Simulation summary

We ran DFT (r2SCAN) on LaNi4In6 in I-42m (remark: metallic, and in good metals electrons carry most of the heat) and found that its bulk over shear modulus is 1.73, its longitudinal sound speed is 4.51 km/s, its transverse sound speed is 2.58 km/s, its mean sound speed is 2.86 km/s, its Debye temperature is 316 K and its minimum lattice thermal conductivity is 0.74 W/(m K).

We ran r2SCAN+rVV10 on C11H9F2NO3 in P21 and found that its bulk over shear modulus is 2.73, its longitudinal sound speed is 3.61 km/s, its transverse sound speed is 1.79 km/s, its mean sound speed is 2.01 km/s, its Debye temperature is 283 K and its minimum lattice thermal conductivity is 0.89 W/(m K).

When Cr23C6-type Ni21Al2B6 is calculated with DFT (r2SCAN) (remark: metallic, and in good metals electrons carry most of the heat), the bulk over shear modulus is 2.46, the longitudinal sound speed is 6.80 km/s, the transverse sound speed is 3.49 km/s, the mean sound speed is 3.91 km/s, the Debye temperature is 548 K and the minimum lattice thermal conductivity is 1.7 W/(m K).

We ran DFT (r2SCAN) on SrRhZn3 in C2/m (remark: metallic, and in good metals electrons carry most of the heat) and found that its bulk over shear modulus is 3.09, its longitudinal sound speed is 3.85 km/s, its transverse sound speed is 1.83 km/s, its mean sound speed is 2.06 km/s, its Debye temperature is 224 K and its minimum lattice thermal conductivity is 0.56 W/(m K).

When cobalt phosphoselenide in Pca21 is calculated with DFT (r2SCAN), the bulk over shear modulus is 1.19, the longitudinal sound speed is 6.84 km/s, the transverse sound speed is 4.31 km/s, the mean sound speed is 4.74 km/s, the Debye temperature is 579 K and the minimum lattice thermal conductivity is 1.4 W/(m K).

We ran DFT (r2SCAN) on intermetallic MnPdCu6 in P-6m2 (remark: metallic, and in good metals electrons carry most of the heat) and found that its bulk over shear modulus is 3.40, its longitudinal sound speed is 4.84 km/s, its transverse sound speed is 2.22 km/s, its mean sound speed is 2.51 km/s, its Debye temperature is 323 K and its minimum lattice thermal conductivity is 0.97 W/(m K).

We ran DFT (r2SCAN) on PdCrS2 (palladium chromium sulfide) in P63/mmc (remark: metallic, and in good metals electrons carry most of the heat) and found that its bulk over shear modulus is 1.88, its longitudinal sound speed is 5.15 km/s, its transverse sound speed is 2.87 km/s, its mean sound speed is 3.20 km/s, its Debye temperature is 375 K and its minimum lattice thermal conductivity is 0.94 W/(m K).

We ran DFT (r2SCAN) on intermetallic Mg2IrAg in P4/mmm (remark: metallic, and in good metals electrons carry most of the heat) and found that its bulk over shear modulus is 2.11, its longitudinal sound speed is 4.22 km/s, its transverse sound speed is 2.28 km/s, its mean sound speed is 2.54 km/s, its Debye temperature is 299 K and its minimum lattice thermal conductivity is 0.76 W/(m K).

When MgCr2O2(PO4)2 in P1 is calculated with r2SCAN+U, the bulk over shear modulus is 1.73, the longitudinal sound speed is 7.77 km/s, the transverse sound speed is 4.44 km/s, the mean sound speed is 4.93 km/s, the Debye temperature is 660 K and the minimum lattice thermal conductivity is 1.9 W/(m K).

We ran DFT (r2SCAN) on intermetallic BaSr2Mg2 in P4/mbm (remark: metallic, and in good metals electrons carry most of the heat) and found that its bulk over shear modulus is 2.11, its longitudinal sound speed is 3.11 km/s, its transverse sound speed is 1.68 km/s, its mean sound speed is 1.87 km/s, its Debye temperature is 157 K and its minimum lattice thermal conductivity is 0.29 W/(m K).

We ran DFT (r2SCAN) on intermetallic Ni2PdZn8 in C2/m (remark: metallic, and in good metals electrons carry most of the heat) and found that its bulk over shear modulus is 2.77, its longitudinal sound speed is 4.73 km/s, its transverse sound speed is 2.34 km/s, its mean sound speed is 2.62 km/s, its Debye temperature is 332 K and its minimum lattice thermal conductivity is 0.95 W/(m K).

When Ba2Bi2Si4O13 in C2/c is calculated with DFT (r2SCAN), the bulk over shear modulus is 1.91, the longitudinal sound speed is 4.52 km/s, the transverse sound speed is 2.51 km/s, the mean sound speed is 2.80 km/s, the Debye temperature is 342 K and the minimum lattice thermal conductivity is 0.90 W/(m K).

When YCuO3 (yttrium copper oxide) in Pbcm is calculated with DFT (r2SCAN), the bulk over shear modulus is 2.14, the longitudinal sound speed is 6.54 km/s, the transverse sound speed is 3.51 km/s, the mean sound speed is 3.92 km/s, the Debye temperature is 509 K and the minimum lattice thermal conductivity is 1.4 W/(m K).

When SiN2 in Pa-3 is calculated with DFT (r2SCAN), the bulk over shear modulus is 0.95, the longitudinal sound speed is 14.1 km/s, the transverse sound speed is 9.31 km/s, the mean sound speed is 10.2 km/s, the Debye temperature is 1564 K and the minimum lattice thermal conductivity is 4.8 W/(m K).

When Sr5LaMg6 in Immm is calculated with DFT (r2SCAN) (remark: metallic, and in good metals electrons carry most of the heat), the bulk over shear modulus is 1.71, the longitudinal sound speed is 3.78 km/s, the transverse sound speed is 2.17 km/s, the mean sound speed is 2.41 km/s, the Debye temperature is 217 K and the minimum lattice thermal conductivity is 0.41 W/(m K).

We ran DFT (r2SCAN) on Na6HgCl8 in Fm-3m and found that its bulk over shear modulus is 1.70, its longitudinal sound speed is 3.73 km/s, its transverse sound speed is 2.14 km/s, its mean sound speed is 2.38 km/s, its Debye temperature is 247 K and its minimum lattice thermal conductivity is 0.54 W/(m K).

When intermetallic CoAu3Zn4 in P4/mmm is calculated with DFT (r2SCAN) (remark: metallic, and in good metals electrons carry most of the heat), the bulk over shear modulus is 4.01, the longitudinal sound speed is 3.75 km/s, the transverse sound speed is 1.62 km/s, the mean sound speed is 1.83 km/s, the Debye temperature is 222 K and the minimum lattice thermal conductivity is 0.65 W/(m K).

We ran r2SCAN+rVV10 on ε-indium monoselenide in P-6m2 and found that its bulk over shear modulus is 1.80, its longitudinal sound speed is 2.97 km/s, its transverse sound speed is 1.68 km/s, its mean sound speed is 1.87 km/s, its Debye temperature is 180 K and its minimum lattice thermal conductivity is 0.37 W/(m K). Experiment gives InSe (hexagonal) a Debye temperature of 190 K.

We ran DFT (r2SCAN) on intermetallic Pt12ZnSn3 in P4/mmm (remark: metallic, and in good metals electrons carry most of the heat) and found that its bulk over shear modulus is 3.04, its longitudinal sound speed is 4.24 km/s, its transverse sound speed is 2.02 km/s, its mean sound speed is 2.28 km/s, its Debye temperature is 270 K and its minimum lattice thermal conductivity is 0.73 W/(m K).

When Ba2Co3F10 (barium cobalt fluoride) in C2/m is calculated with r2SCAN+U, the bulk over shear modulus is 2.48, the longitudinal sound speed is 4.73 km/s, the transverse sound speed is 2.42 km/s, the mean sound speed is 2.71 km/s, the Debye temperature is 337 K and the minimum lattice thermal conductivity is 0.93 W/(m K).

We ran DFT (r2SCAN) on TiPSe in Immm (remark: metallic, and in good metals electrons carry most of the heat) and found that its bulk over shear modulus is 1.35, its longitudinal sound speed is 6.69 km/s, its transverse sound speed is 4.08 km/s, its mean sound speed is 4.51 km/s, its Debye temperature is 526 K and its minimum lattice thermal conductivity is 1.3 W/(m K).

We ran DFT (r2SCAN) on Zr2VPdN (zirconium vanadium palladium nitride) in P4/mmm (remark: metallic, and in good metals electrons carry most of the heat) and found that its bulk over shear modulus is 1.93, its longitudinal sound speed is 6.29 km/s, its transverse sound speed is 3.48 km/s, its mean sound speed is 3.88 km/s, its Debye temperature is 461 K and its minimum lattice thermal conductivity is 1.2 W/(m K).

When Ca6PS4 in Cmcm is calculated with DFT (r2SCAN), the bulk over shear modulus is 1.52, the longitudinal sound speed is 6.33 km/s, the transverse sound speed is 3.75 km/s, the mean sound speed is 4.15 km/s, the Debye temperature is 426 K and the minimum lattice thermal conductivity is 0.91 W/(m K).

We ran DFT (r2SCAN) on yttrium trifluoride in P-3c1 and found that its bulk over shear modulus is 2.34, its longitudinal sound speed is 6.39 km/s, its transverse sound speed is 3.33 km/s, its mean sound speed is 3.73 km/s, its Debye temperature is 492 K and its minimum lattice thermal conductivity is 1.4 W/(m K).

When MnFe7(PO4)8 in Pm is calculated with r2SCAN+U, the bulk over shear modulus is 1.15, the longitudinal sound speed is 5.96 km/s, the transverse sound speed is 3.78 km/s, the mean sound speed is 4.16 km/s, the Debye temperature is 549 K and the minimum lattice thermal conductivity is 1.5 W/(m K).

When C2H2ClN3 in Pca21 is calculated with r2SCAN+rVV10, the bulk over shear modulus is 1.79, the longitudinal sound speed is 3.96 km/s, the transverse sound speed is 2.24 km/s, the mean sound speed is 2.49 km/s, the Debye temperature is 327 K and the minimum lattice thermal conductivity is 0.91 W/(m K).

We ran r2SCAN+U on CaCoP2O7 in P-1 and found that its bulk over shear modulus is 1.88, its longitudinal sound speed is 6.10 km/s, its transverse sound speed is 3.40 km/s, its mean sound speed is 3.78 km/s, its Debye temperature is 500 K and its minimum lattice thermal conductivity is 1.4 W/(m K).

We ran DFT (r2SCAN) on Sm3Sb5O12 in I-43m and found that its bulk over shear modulus is 1.51, its longitudinal sound speed is 4.47 km/s, its transverse sound speed is 2.65 km/s, its mean sound speed is 2.94 km/s, its Debye temperature is 344 K and its minimum lattice thermal conductivity is 0.84 W/(m K).

We ran r2SCAN+rVV10 on C14H8N2S2 in P21/c and found that its bulk over shear modulus is 2.12, its longitudinal sound speed is 3.69 km/s, its transverse sound speed is 1.99 km/s, its mean sound speed is 2.22 km/s, its Debye temperature is 300 K and its minimum lattice thermal conductivity is 0.88 W/(m K).

When Li2SrNb2O7 in I4/mmm is calculated with DFT (r2SCAN), the bulk over shear modulus is 1.55, the longitudinal sound speed is 6.76 km/s, the transverse sound speed is 3.98 km/s, the mean sound speed is 4.41 km/s, the Debye temperature is 578 K and the minimum lattice thermal conductivity is 1.6 W/(m K).

When Cr2P5O16 in P2/c is calculated with r2SCAN+U, the bulk over shear modulus is 1.06, the longitudinal sound speed is 6.11 km/s, the transverse sound speed is 3.95 km/s, the mean sound speed is 4.34 km/s, the Debye temperature is 543 K and the minimum lattice thermal conductivity is 1.4 W/(m K).

When MoRh6Zn5 in Cmmm is calculated with DFT (r2SCAN) (remark: metallic, and in good metals electrons carry most of the heat), the bulk over shear modulus is 2.65, the longitudinal sound speed is 5.43 km/s, the transverse sound speed is 2.72 km/s, the mean sound speed is 3.05 km/s, the Debye temperature is 381 K and the minimum lattice thermal conductivity is 1.1 W/(m K).